Simulation summary

r2SCAN gives the (001) SiSn surface in #69 (16.4 Å thick hydrogen-passivated film) a surface energy γ relative to the bulk crystal and gas-phase H<sub>2</sub> of 0.818 J/m².